DFT results

Task: estimate the r2SCAN result for Zr2V2Co15 (R-3m).
Answer: volume of the conventional unit cell (hexagonal axes) 694.8 Å³, number of formula units Z 3 and volume per atom 12.19 Å³

Q: What does r2SCAN give for RbNaMgSe2 (I-4m2)?
A: The conventional cell volume (10 atoms) is 290.0 Å³.

Task: estimate the SCAN result for spinel CuRh2S4 (Fd-3m).
Answer: conventional cell volume 937.4 Å³ and number of formula units Z 8

Task: estimate the r2SCAN+U result for Hf3W2(PO4)6 (R3).
Answer: unit cell volume (hexagonal axes, Z = 3) 1458 Å³ and volume per atom 13.89 Å³

Task: estimate the PBEsol result for GaInAsSb (R3m).
Answer: unit cell volume (hexagonal axes, 12 atoms) 349.7 Å³ and volume per atom 29.14 Å³

Task: estimate the r2SCAN+U result for SrPbMnS4 (Fdd2).
Answer: unit-cell volume 5864 Å³ and number of formula units Z 32

Q: What does HSE06 give for Cr3W5 (Im-3m)?
A: The unit cell volume (Z = 2) is 227.3 Å³.

Q: What does PET-OMat-S (machine-learned potential) give for NiAu2CuSn2 (Immm)?
A: The volume of the conventional unit cell (12 atoms) is 218.8 Å³ and the volume per atom is 18.23 Å³.

Task: estimate the PET-MAD-S 1.6+D3(BJ) (machine-learned potential) result for C8H6Cl2N2 (Pca21).
Answer: volume of the unit cell 806.7 Å³ and number of formula units Z 4

Q: What does HSE06 give for (NH4)6Rb3Mg7Ru2F27 (R-3)?
A: The cell volume (hexagonal axes, Z = 3) is 1863 Å³.

Task: estimate the SevenNet-l3i5 (machine-learned potential) result for zinc selenide (P63/mmc).
Answer: unit cell volume 77.56 Å³ and number of atoms in the cell 4

Q: What does r2SCAN give for Ni2Pd16B3 (C2/m)?
A: The cell volume V (42 atoms) is 575.4 Å³ and the volume per atom is 13.70 Å³.

Task: estimate the r2SCAN result for RhIn6 (P4/mmm).
Answer: volume of the conventional unit cell (Z = 1) 167.7 Å³ and volume per atom 23.96 Å³

Task: estimate the MACE-MPA-0 (machine-learned potential) result for delafossite copper indium oxide (R-3m).
Answer: cell volume (hexagonal axes) 172.8 Å³ and number of formula units Z 3

Task: estimate the PBEsol result for chromium phosphide (Fm-3m).
Answer: conventional cell volume (Z = 4) 111.1 Å³ and volume per atom 13.89 Å³

Task: estimate the PBEsol result for U2TlSe6 (Immm).
Answer: volume of the conventional unit cell 458.7 Å³ and number of formula units Z 2

Task: estimate the r2SCAN+rVV10 result for Rb2Al2Se3S (Cm).
Answer: cell volume (16 atoms) 485.6 Å³

Q: What does PBEsol give for HfPd2Zn (P63/mmc)?
A: The unit cell volume is 131.3 Å³ and the number of atoms in the cell is 8.

Q: What does r2SCAN+rVV10 give for xenon (Fm-3m)?
A: The volume of the unit cell (4 atoms) is 229.3 Å³.

Q: What does revTPSS give for Y2HfC3 (I4/mmm)?
A: The conventional cell volume (Z = 2) is 177.5 Å³.

Task: estimate the r2SCAN result for ZrCuPdAl (F-43m).
Answer: unit cell volume 253.0 Å³ and number of atoms in the cell 16

Q: What does r2SCAN give for Sr2IrCd (Cm)?
A: The conventional cell volume (8 atoms) is 286.7 Å³.

Task: estimate the r2SCAN+rVV10 result for CaCuZnP2 (P2/m).
Answer: cell volume V (Z = 2) 179.0 Å³

Task: estimate the PBE result for B4C3 (R-3m).
Answer: unit cell volume (hexagonal axes, Z = 3) 133.5 Å³